Compound, Space group, Case, Method, Remark, Result
monoclinic InTeO3Cl, #14, T = 300 K, r2SCAN+rVV10, -, phonon frequency below which 50% of the heat is carried for a grain size of 100 nm 48 cm^-1; phonon frequency below which 90% of the heat is carried for a grain size of 100 nm 178 cm^-1
rhombohedral LiNbCl6 (lithium hexachloroniobate), #148, Ti(Nb) center, r2SCAN+rVV10 with HSE06 band edges, "The perfect crystal gains by a distortion that a defect or a carrier set off in another calculation, so it is probably unstable at 0 K, and these numbers are for the undistorted form", number of unpaired electrons (q = +1) 0.00; number of unpaired electrons (q = 0) 1; number of unpaired electrons (q = -1) 0.00
tetragonal Sn2NiPd9, #123, -, PBEsol+DMFT, -, maximum PM-phase persistent d-shell moment 0.629 μB; max. instantaneous d moment 1.049 μB
monoclinic CdRb3F6, #14, -, r²SCAN, -, mean Bader effective charge QB of Rb 0.91 e; mean Bader effective charge QB of Cd 1.63 e; mean Bader effective charge QB of F -0.73 e
VOs, Pm-3m, -, r²SCAN, -, first-neighbor distance r(V–Os) 2.61 Å
monoclinic NiY2Ge, #11, -, r²SCAN, -, small-sphere absorption in water over the 400–700 nm range 20 μm²/μm³; small-sphere absorption in water over the 700–1350 nm range 5.5 μm²/μm³
orthorhombic Cu4AuAg, #38, periodic 1/1 multilayer, r²SCAN, -, ρ 11.44 g/cm³; average nearest-neighbour interatomic distance 2.594 Å; cell parameter a 3.844 Å; b lattice parameter 3.660 Å; unit-cell parameter c 11.54 Å; average distance between Au and its 12 nearest neighbours 2.694 Å
Ca3TeSe2, P-3m1, electrons, r2SCAN with spin–orbit coupling, -, thermopower at 600 K for a doping level of 1e+18 cm⁻³ -584 μV/K; thermopower at 600 K for a doping level of 1e+19 cm⁻³ -386 μV/K; thermopower at 600 K for a doping level of 1e+20 cm⁻³ -198 μV/K; thermopower at 600 K for a doping level of 1e+21 cm⁻³ -61 μV/K